Calculations on the lithium gallium rhodium oxide LiGaRh₄O₈ (space group F4̄3m) (evaluated at temperature T = 600 K) with DFT-r2SCAN yield a 50% thermal conductivity accumulation frequency of 75 cm^-1 and a 90% thermal conductivity accumulation frequency of 167 cm^-1.